Calculations on cubic PtSbS [P2_13] with r2SCAN yield an orientation-averaged linear CTE (1000 K) of 9.5 ppm/K and an orientation-averaged linear CTE (1300 K) of 9.6 ppm/K.
Calculations on fluorite-type NiSi2 with r2SCAN yield an orientation-averaged linear CTE (100 K) of 3.7 ppm/K, an orientation-averaged linear CTE (200 K) of 8.2 ppm/K, an orientation-averaged linear CTE (300 K) of 9.9 ppm/K, an orientation-averaged linear CTE (400 K) of 10.6 ppm/K, an orientation-averaged linear CTE (500 K) of 11.0 ppm/K and an orientation-averaged linear CTE (700 K) of 11.3 ppm/K. As measured, it has a linear thermal expansion coefficient of 12.06 10⁻⁶/K.
With r2SCAN, we obtain for CsCl-type RuSi an orientation-averaged linear CTE (1000 K) of 9.4 ppm/K and an orientation-averaged linear CTE (1300 K) of 9.5 ppm/K.
With r2SCAN, we obtain for 3R beta-CuSCN an orientation-averaged linear CTE (100 K) of 8.3 ppm/K, an orientation-averaged linear CTE (200 K) of 12.4 ppm/K, an orientation-averaged linear CTE (300 K) of 13.6 ppm/K, an orientation-averaged linear CTE (400 K) of 14.1 ppm/K, an orientation-averaged linear CTE (500 K) of 14.4 ppm/K and an orientation-averaged linear CTE (700 K) of 14.6 ppm/K.
With r2SCAN, we obtain for FeB-type HfSi [Pnma] an orientation-averaged linear CTE (100 K) of 4.1 ppm/K, an orientation-averaged linear CTE (200 K) of 6.5 ppm/K, an orientation-averaged linear CTE (300 K) of 7.4 ppm/K, an orientation-averaged linear CTE (400 K) of 7.8 ppm/K, an orientation-averaged linear CTE (500 K) of 8.1 ppm/K and an orientation-averaged linear CTE (700 K) of 8.3 ppm/K.
Calculations on cubic NiCo3Si8 [Pm-3m] with r2SCAN yield an orientation-averaged linear CTE (100 K) of 2.7 ppm/K, an orientation-averaged linear CTE (200 K) of 6.6 ppm/K, an orientation-averaged linear CTE (300 K) of 8.1 ppm/K, an orientation-averaged linear CTE (400 K) of 8.8 ppm/K, an orientation-averaged linear CTE (500 K) of 9.2 ppm/K and an orientation-averaged linear CTE (700 K) of 9.5 ppm/K.
Calculations on GaAs with r2SCAN yield an orientation-averaged linear CTE (1000 K) of 7.1 ppm/K and an orientation-averaged linear CTE (1300 K) of 7.1 ppm/K.
Calculations on tetragonal Cr2BaAs2 [I4/mmm] with r2SCAN yield an orientation-averaged linear CTE (100 K) of 11.7 ppm/K, an orientation-averaged linear CTE (200 K) of 14.8 ppm/K, an orientation-averaged linear CTE (300 K) of 15.7 ppm/K, an orientation-averaged linear CTE (400 K) of 16.1 ppm/K, an orientation-averaged linear CTE (500 K) of 16.3 ppm/K and an orientation-averaged linear CTE (700 K) of 16.6 ppm/K.
With r2SCAN, we obtain for wurtz-stannite MgCu2SiS4 an orientation-averaged linear CTE (200 K) of 8.1 ppm/K, an orientation-averaged linear CTE (300 K) of 9.6 ppm/K, an orientation-averaged linear CTE (400 K) of 10.2 ppm/K, an orientation-averaged linear CTE (500 K) of 10.6 ppm/K, an orientation-averaged linear CTE (700 K) of 10.9 ppm/K and an orientation-averaged linear CTE (1000 K) of 11.0 ppm/K.
Calculations on Ta3W [Immm] with r2SCAN yield an orientation-averaged linear CTE (100 K) of 4.0 ppm/K, an orientation-averaged linear CTE (200 K) of 5.2 ppm/K, an orientation-averaged linear CTE (300 K) of 5.5 ppm/K, an orientation-averaged linear CTE (400 K) of 5.6 ppm/K, an orientation-averaged linear CTE (500 K) of 5.7 ppm/K and an orientation-averaged linear CTE (700 K) of 5.8 ppm/K.
Calculations on L12 TiAl3 [Pm-3m] with r2SCAN yield an orientation-averaged linear CTE (1000 K) of 12.7 ppm/K and an orientation-averaged linear CTE (1300 K) of 12.9 ppm/K.
Calculations on orthorhombic TiYO3 with r2SCAN+U yield an orientation-averaged linear CTE (100 K) of 4.1 ppm/K, an orientation-averaged linear CTE (200 K) of 7.8 ppm/K, an orientation-averaged linear CTE (300 K) of 9.6 ppm/K, an orientation-averaged linear CTE (400 K) of 10.4 ppm/K, an orientation-averaged linear CTE (500 K) of 10.8 ppm/K and an orientation-averaged linear CTE (700 K) of 11.2 ppm/K.
Calculations on cubic Cu3Ni [Pm-3m] with r2SCAN yield an orientation-averaged linear CTE (100 K) of 8.2 ppm/K, an orientation-averaged linear CTE (200 K) of 12.3 ppm/K, an orientation-averaged linear CTE (300 K) of 13.5 ppm/K, an orientation-averaged linear CTE (400 K) of 13.9 ppm/K, an orientation-averaged linear CTE (500 K) of 14.2 ppm/K and an orientation-averaged linear CTE (700 K) of 14.4 ppm/K.
With r2SCAN, we obtain for hexagonal CoWP2 [P6_3/mmc] an orientation-averaged linear CTE (100 K) of 2.7 ppm/K, an orientation-averaged linear CTE (200 K) of 5.5 ppm/K, an orientation-averaged linear CTE (300 K) of 6.5 ppm/K, an orientation-averaged linear CTE (400 K) of 7.0 ppm/K, an orientation-averaged linear CTE (500 K) of 7.3 ppm/K and an orientation-averaged linear CTE (700 K) of 7.5 ppm/K.
Calculations on tetragonal TaTiC2 [P4/mmm] with r2SCAN yield an orientation-averaged linear CTE (100 K) of 2.4 ppm/K, an orientation-averaged linear CTE (200 K) of 4.5 ppm/K, an orientation-averaged linear CTE (300 K) of 5.7 ppm/K, an orientation-averaged linear CTE (400 K) of 6.4 ppm/K, an orientation-averaged linear CTE (500 K) of 6.8 ppm/K and an orientation-averaged linear CTE (700 K) of 7.2 ppm/K.